Computed values

Mg4Se3S [R3m] by r2SCAN+rVV10 → maximum thickness-extensional electromechanical coupling k_t² 1.8 %, maximum longitudinal piezoelectric strain coefficient 5.6 pC/N, maximum longitudinal piezoelectric constant e33 0.31 C/m2, maximum e31,f 0.27 C/m2, maximum piezoelectric voltage constant g33 92.9 mV m/N, largest ratio of the squared effective piezoelectric coefficient e31,f to the absolute permittivity 1.3 GPa
NaCaMgFeSi4O12 [C2, no. 5] by r2SCAN+U, with HSE06's ε∞ → maximum thickness-extensional electromechanical coupling k_t² 1.0 %, maximum piezoelectric voltage constant g33 32.9 mV m/N, largest ratio of the squared effective piezoelectric coefficient e31,f to the absolute permittivity 0.9 GPa, k²_max (thickness-shear mode) 1.8 %